r²SCAN+U+rVV10 predicts that K2MnCl4 [I4/mmm] has a conventional cell volume (14 atoms) of 383.5 Å³.